Simulation summary

At the r2SCAN level, SrAgO2 (No. 123) shows a Debye temperature derived from elastic moduli of 387.5 K.
According to PBEsol, Nb5Au (No. 2) has a Debye temperature derived from elastic moduli of 295.1 K.
At the PET-OMAD-S+D3(BJ) (machine-learned potential) level, Mg2SnSiN4 (Cm) (1 + 1 superlattice) shows a Debye temperature derived from elastic moduli of 584.4 K.
According to PBEsol, Lu4AlSiNO8 (No. 14) has a Debye temperature derived from elastic moduli of 419.4 K.